DFT results

r2SCAN+U+rVV10 predicts that Rb3Cd2FeCl9 [C2/m] has an electron density-of-states effective mass of 0.31 m_0, a conduction band effective density of states Nc at 300 K of 4.4e+18 cm^-3, a gap to the next-higher conduction band in the same spin channel of 0.72 eV, a hole eff. mass of 42 m_0, a hole DOS mass mdh of 12 m_0 and an effective density of states at the valence band edge at 300 K of 1e+21 cm^-3.
r2SCAN meta-GGA predicts that SnAs2O7 [P2_1/c] has a number of electrons in occupied 5s states per Sn atom of 0.6, a barycentre of the filled part of the Sn 5s band referenced to the valence band edge Ev of -7.03 eV, a number of electrons in occupied 5p states per Sn atom of 0.9, a barycentre of the filled part of the Sn 5p band referenced to the valence band edge Ev of -4.45 eV, a number of electrons in occupied 4s states per As atom of 0.5 and a barycentre of the filled part of the As 4s band referenced to the valence band edge Ev of -8.56 eV.
r2SCAN+DMFT at 600 K with a fixed double counting gives Ti3TaGe2C2 [P3m1] a spectral weight on magnetic ions normalised to the total at the poorer edge of the DMFT energy gap, assigned 0 if there is no gap or a broad band sets it of 0.00 %.
r2SCAN+rVV10 gives ScZnKTe3 [Cmcm] an energy above the ground-state hull of 7 meV per atom, an atomisation energy per atom of 3.55 eV/atom, a crystal density of 4.85 g/cm^3 and a ΔHf (incl. SOC) of -1.152 eV/atom.
r2SCAN shifted to the HSE06 gap predicts that MgY2BaO5 [Immm] has a static refractive index n(0) of 1.94, an electronic dielectric constant of 3.76, a refractive index n (λ = 589 nm) of 1.97, a long-wavelength Δn of 0.017, a birefringence at a wavelength of 589 nm of 0.018 and a V-number of 42.
r2SCAN+SOC gives Pd4La2CaSrAs4 [C2/m] a DOS near EF (about ±0.4 eV) of 0.310 states/eV per atom.
a dielectric-dependent hybrid + SOC predicts that the β-AlGaO3/β-(Al0.25Ga0.75)2O3 heterojunction, pseudomorphic on β-Ga2O3(010) has a conduction band offset of β-(Al0.25Ga0.75)2O3 with respect to β-AlGaO3 of -0.598 eV, a computed energy gap of β-AlGaO3 of 6.116 eV and a computed energy gap of β-(Al0.25Ga0.75)2O3 of 5.440 eV.
r2SCAN meta-GGA gives MoIrSi [Pnma] an energy span of the magnon dispersion of 174 meV.